Simulation summary

SevenNet-0 (machine-learned potential) gives FePt [R-3m, No. 166] a conventional cell volume (hexagonal axes) of 85.13 Å³, a number of formula units Z of 3 and a volume per atom of 14.19 Å³.

r2SCAN gives AlTaO4 [F-43m] a conventional cell volume (Z = 4) of 565.9 Å³ and a volume per atom of 23.58 Å³.